1. Co1 Mn2 O4 in Imma: r2SCAN+rVV10 magnetic moment 5.00 μB/formula unit
2. LaCoBeP2 in I-4m2: r2SCAN meta-GGA total magnetic moment per formula unit 0.00 μB
3. Ba1 Cs2 Te2 in C2/c: r2SCAN meta-GGA net magnetic moment 0.00 μB per formula unit
4. Cs1 Er1 Se4 in P4/nbm: HSE06 hybrid DFT (remark: not the ground state) net moment per formula unit 3.0 μB
5. Hf3WN6 in I212121: r2SCAN meta-GGA magnetic moment 0.00 μB/formula unit
6. Co4NiCu2 in R3m: r2SCAN meta-GGA (remark: another spin order may be lower) net moment 7.94 μB/formula unit
7. Rb2OsO2F4 in C2/m: rev-vdW-DF2 net moment 0.00 μB/formula unit
8. K2 Np1 O6 Th1 in Fm-3m: r2SCAN meta-GGA total spin moment 0.00 μB/formula unit
9. SiC₆P₂H₁₈Cl₄ in P2₁/c: r2SCAN+rVV10 net moment 0.00 μB/formula unit
10. C3 Sb1 Y2 in R-3m: r2SCAN+rVV10 total spin moment 0.00 μB per formula unit
11. Ba2 Fe4 Nd2 O11 in Cmmm: r2SCAN+U (remark: 4f moments left out) magnetic moment 0.00 μB per formula unit
12. Th3Fe in Pnma: DFT-LDA total spin moment per formula unit 0.00 μB
13. cubic Laves phase HfCr₂: r2SCAN meta-GGA magnetic moment 0.00 μB per formula unit
14. Mo1 Se4 V1 in P-6m2: r2SCAN+rVV10 total magnetic moment 0.99 μB/formula unit
15. Mn2 Na1 Sb1 Te1 in P4mm: r2SCAN meta-GGA magnetic moment 0.00 μB/formula unit
16. Mg1 Ni2 Sb1 in Fm-3m: DFT (PBEsol) M_tot 0.00 μB per formula unit
17. Fe1 Sb1 V1 in Cmcm: r2SCAN meta-GGA net moment per formula unit 0.00 μB
18. Mn1 O6 Sr2 Zr1 in P4/mmm: DFT (PBE) (remark: not the ground state) net moment per formula unit 3.02 μB
19. As2 Mn2 Zn1 in P-3m1: DFT (PBEsol) (remark: in its own antiferromagnetic order) net magnetic moment 0.00 μB/formula unit
20. K1 O6 Os2 in I4₁22: r2SCAN+rVV10 magnetic moment 0.00 μB/formula unit
21. Br6 K1 Np1 V1 in P-31c: r2SCAN+U net moment per formula unit 7.00 μB
22. Ba1 Co1 O3 in R-3m: r2SCAN meta-GGA M_tot 1.0 μB per formula unit
23. Cu1 Ga2 O4 Tl1 in C2: HSE06+D3 total spin moment 0.00 μB/formula unit
24. Ac2 Al2 Ba1 O9 Ti1 in P3m1: r2SCAN meta-GGA magnetic moment per formula unit 0.00 μB